r²SCAN+rVV10 gives Pt₂Bi₃ (No. 167) an elastic constant (C11) of 141 GPa, an elastic constant (C12) of 93.5 GPa, an elastic constant (C13) of 71.9 GPa, an elastic constant (C33) of 93.2 GPa, an elastic constant (C44) of 16.4 GPa and an elastic constant (C14) of 3.1 GPa.
DFT-PBEsol predicts that ZrV5C6 (P4/mmm) has a lowest optical phonon at the zone centre (negative if imaginary) of 123.0 cm⁻¹.
r²SCAN with HSE06 band edges gives interstitial O (Oᵢ) in ZnO (No. 186) a relaxation energy (electron capture at charge +1) of 0.27 eV, a mean phonon energy (electron capture at charge +1) of 80 meV, a classical barrier to nonradiative capture (electron capture at charge +1) of 1.54 eV, an emission peak if radiative (electron capture at charge +1) of 1.29 eV and an emission width at 300 K (electron capture at charge +1) of 0.36 eV.
DFT (r2SCAN) predicts that YNi₂Pt₃ (No. 191) has a field gradient Vzz (Y) of 5.55 ×10²¹ V/m², a field gradient's asymmetry (Y) of 0.00, a field gradient Vzz (Ni) of 1.35 ×10²¹ V/m², a field gradient's asymmetry (Ni) of 0.00, a quadrupole coupling size (Ni) of 5.29 MHz and a highest NQR line (Ni) of 2.65 MHz.
DFT (r2SCAN) gives SrPd3In2 (P63/mmc) an interband ε2 (3 eV) of 6.7 and an interband ε2 (5 eV) of 4.0.
r²SCAN+rVV10 gives NaCaRhCl₆ (No. 163) an energy above hull of 37 meV/atom, a cohesive energy of 3.69 eV/atom and a density of 2.90 g/cm³.
hybrid DFT (HSE06) predicts that MgZnHg₄Se₆ (No. 8) has an electron effective mass of 0.07 electron masses.
r²SCAN+rVV10 predicts that Ca₄BiSbS (No. 107) has a mean Bader charge (Ca) of 1.43 e, a mean Bader charge (Bi) of -2.04 e, a mean Bader charge (Sb) of -2.09 e and a mean Bader charge (S) of -1.58 e.
r²SCAN+rVV10 shifted to the HSE06 gap gives K₃NaNp₂S₆ (No. 12) a calculated onset above band gap of 0.01 eV, an onset of direct absorption at 10 per μm of 2.69 eV, a direct absorption at 589 nm of 0.00 per μm and an efficiency of an ideal solar cell 0.5 μm thick by direct absorption of 10.2 %.
DFT (r2SCAN) predicts that La₃HfP₄ (No. 65) has an electrons per atom (filled shells, La 5d) of 2.0, an electrons per atom (filled shells, La 4f) of 0.2, a band centre from the Fermi level (filled shells, La 4f) of -2.03 eV, an electrons per atom (filled shells, Hf 5d) of 2.7, an electrons per atom (filled shells, P 3p) of 3.9 and a band centre from the Fermi level (filled shells, P 3p) of -2.68 eV.
DFT (r2SCAN) gives NbIrNi₄ (No. 216) a density of states within about 0.4 eV of the Fermi level of 1.052 states/eV per atom.
HSE06 with spin–orbit coupling predicts that holes in the valence band of LiNbO3-type ZnTiO₃ has a Seebeck coefficient at 600 K (doping 1e+18 per cm³) of 777 μV/K, a Seebeck coefficient at 600 K (doping 1e+19 per cm³) of 579 μV/K and a Seebeck coefficient at 600 K (doping 1e+21 per cm³) of 202 μV/K.